Calculated properties

Task: estimate the PBE0 result for a Si–La defect pair (Si_Hf–La_Zr) in HfZrO₄ (Pc, monoclinic) (an ordered alloy) (remark: the host may rearrange around La_Zr–Si_Hf(+2); the host may rearrange around La_Zr(+1)).
Answer: binding energy (positive if they attract) (La_Zr(+1) + Si_Hf(+1) → La_Zr–Si_Hf(+2)) 0.80 eV